Calculated properties

Compound  Symmetry  Method  Result
hexagonal SnTa3S6  P6_3/mcm, hexagonal  PBEsol + spin-orbit coupling  electron–phonon coupling constant λ 0.27; percentage of the electron-phonon coupling constant λ from the three lowest branches 2 %; T_c 0.00 K; superconducting critical temperature T_c (anisotropic calculation) 0.00 K; γ (with electron-phonon mass enhancement) 7.8 mJ/(K² mol of formula units); Fermi-level density of states g(E_F) summed over spin 0.26 per eV per atom
tetragonal LaPt2Zn2  I4/mmm, tetragonal  PBEsol + spin-orbit coupling  electron–phonon coupling constant λ 0.50; percentage of the electron-phonon coupling constant λ from the three lowest branches 59 %; T_c 0.40 K; superconducting critical temperature T_c (anisotropic calculation) 0.44 K; McMillan superconducting critical temperature 0.51 K; Tc (Allen-Dynes) 0.52 K